DFT results

Compound & Symmetry & Method & Energy of formation [eV/atom] \\
\hline
Sr2YAgF8 & I4/mmm & r2SCAN+D3(BJ)-ATM & -3.82 \\